First-principles data

- LaMnSiF in P4/nmm: r2SCAN+rVV10 conventional cell volume 144.3 Å³, number of formula units Z 2
- NbNi3Pd2 in Cmmm: DFT (r2SCAN) conventional cell volume 156.6 Å³, number of formula units Z 2, volume per atom 13.05 Å³
- monoclinic intermetallic Mg8Pt2Sn in C2/m: DFT (r2SCAN) conventional cell volume (22 atoms) 440.4 Å³, volume per atom 20.02 Å³
- chalcopyrite AgAlSe2: hybrid DFT (HSE06) conventional cell volume (Z = 4) 395.5 Å³, volume per atom 24.72 Å³
- orthorhombic GeS in Pnma: rev-vdW-DF2 conventional cell volume 166.1 Å³, number of formula units Z 4
- WSe3 in C2/m: DFT-PBEsol conventional cell volume 719.9 Å³, number of formula units Z 8
- cubic Zn4OS3 in P-43m: DFT (r2SCAN) conventional cell volume (Z = 1) 138.8 Å³, volume per atom 17.35 Å³
- orthorhombic TlGeI2Cl in Cmc21: r2SCAN+rVV10 conventional cell volume 675.4 Å³, number of formula units Z 4, volume per atom 33.77 Å³
- rock-salt LaP: SCAN conventional cell volume (8 atoms) 222.6 Å³
- tetragonal Mn5FeO8 (manganese iron oxide) in I-4m2: DFT (r2SCAN) conventional cell volume (Z = 2) 306.0 Å³
- rhombohedral Ba2N (barium nitride) in R-3m: DFT-PBEsol conventional cell volume (hexagonal axes, Z = 3) 302.2 Å³, volume per atom 33.58 Å³
- tetragonal ScMnAsO in P4/nmm: r2SCAN+rVV10 conventional cell volume 152.5 Å³, number of formula units Z 2